r2SCAN with HSE06's shift predicts that a-In–Sn–Si–O (14.3 at.% In, 11.1 at.% Sn, 10.4 at.% Si and 64.3 at.% O) (remark: a learned potential made the glass) has a computed Tauc gap of 2.995 eV and a n at 633 nm of 1.903.